DFT results

Compound & Symmetry & Method & Remark & Average sound velocity vm [km s⁻¹] & Maximum sound velocity over all directions [km s⁻¹] & Minimum sound velocity over all directions [km s⁻¹] & Zac (polycrystalline) [MRayl] & κ_min (Cahill, 300 K) [W m⁻¹ K⁻¹] \\
\hline
Al1 Cu3 Se4 & #121 & r2SCAN & metallic, and in good metals electrons carry most of the heat & 2.02 & 4.57 & 1.06 & 22.6 & 0.54 \\
spinel HgAl₂S₄ & - & r²SCAN+rVV10 & - & 2.99 & 5.96 & 1.89 & 25.3 & 0.76 \\